formula & symmetry & case & method & remark & result \\
\hline
MgSnAsP & I2$_1$2$_1$2$_1$ & Eu substitutional on Mg & r²SCAN+rVV10 with HSE06 band edges & - & emission width at 300 K (electron capture at charge +1) 0.24 eV \\
BiTaO4 & Pnna & Bi on Ta's site & r²SCAN with HSE06 band edges & further charges may be stable & emission width at 300 K (electron capture at charge -1) 0.61 eV \\
Mg2Sn2As3P & C2 & Cr on Sn's site & r²SCAN+rVV10 with HSE06 band edges & - & emission width at 300 K (hole capture at charge -1) 0.23 eV \\
rhombohedral YOF & R-3m & O vacancy & HSE06 & further charges may be stable & emission width at 300 K (hole capture at charge +1) 0.79 eV \\
orthorhombic CaGeO$_3$ perovskite & - & Ge interstitial & r²SCAN with HSE06 band edges & further charges may be stable & emission width at 300 K (hole capture at charge +2) 0.71 eV \\
CsCdAsSe$_3$ & P2$_1$/c & vacant Se site, site 4e at 0.21 0.11 0.47 & r²SCAN+rVV10 with HSE06 band edges & further charges may be stable & emission width at 300 K (electron capture at charge +1) 0.46 eV \\
Ca$_2$ZrTiSi$_2$O$_{10}$ & P$\bar{1}$ & Nb substitutional on Zr & r²SCAN with HSE06 band edges & further charges may be stable & emission width at 300 K (hole capture at charge 0) 0.65 eV \\
InGa3N4 & P-43m & N on Ga's site & r²SCAN with HSE06 band edges & - & emission width at 300 K (electron capture at charge +2) 0.40 eV \\
Cs$_2$GeCl$_6$ & Fm$\bar{3}$m & As substitutional on Ge & r²SCAN+rVV10 with HSE06 band edges & - & emission width at 300 K (electron capture at charge +1) 0.52 eV \\
Mg2CdSeS2 & Cmc21 & N on Se's site & r²SCAN+rVV10 with HSE06 band edges & - & emission width at 300 K (electron capture at charge 0) 0.48 eV \\
InGa$_2$Te$_3$ & C2/m & N substitutional on Te, site 4i at 0.15 0 0.05 & r²SCAN+rVV10 with HSE06 band edges & - & emission width at 300 K (electron capture at charge 0) 0.27 eV \\
AgP$_{15}$ & P$\bar{1}$ & Si substitutional on P, site 2i at 0.37 0.55 0.63 & r²SCAN+rVV10 with HSE06 band edges & - & emission width at 300 K (electron capture at charge 0) 0.20 eV \\
PtSi$_3$P$_2$ & P1 & vacant Si site, site 1a at 0.2 0.74 0.84 & r²SCAN with HSE06 band edges & further charges may be stable & emission width at 300 K (electron capture at charge 0) 0.22 eV \\
In2Ti2O7 & C2/m & Co on In's site & r²SCAN with HSE06 band edges & further charges may be stable & emission width at 300 K (hole capture at charge -1) 0.57 eV \\
Li$_8$PbO$_6$ & R$\bar{3}$ & Sm substitutional on Pb & r²SCAN with HSE06 band edges & further charges may be stable & emission width at 300 K (electron capture at charge 0) 0.61 eV \\
ordered CdSe$_{0.25}$S$_{0.75}$ & Pmn2$_1$ & Fe substitutional on Cd, site 4b at 0.24 0.66 0.98 & r²SCAN+rVV10 with HSE06 band edges & - & emission width at 300 K (hole capture at charge 0) 0.28 eV \\